{"compound": "Ni2BeSi2", "space_group": "P4/mmm", "method": "r2SCAN meta-GGA", "net magnetic moment [μB/atom]": 0.00}